## Ga3AlBN5 in No. 160
PET-MAD-S 1.6 (machine-learned potential) results
volume: 10 Å³/atom